formula & space group & method & result \\
\hline
C18H12BrNO3 & P1 & r²SCAN+rVV10 & nearest-neighbour C–H distance 1.08 angstrom; nearest-neighbour O–N distance 1.21 angstrom; smallest carbon–carbon separation d_min 1.37 angstrom; nearest-neighbour C–O distance 1.37 angstrom; nearest-neighbour C–Br distance 1.89 angstrom \\
InZn2Hf3 & P4/mmm, #123 & HSE12s & near-Fermi-level density of states (DOS, window half-width ≈ 0.4 eV) 0.676 states/eV per atom \\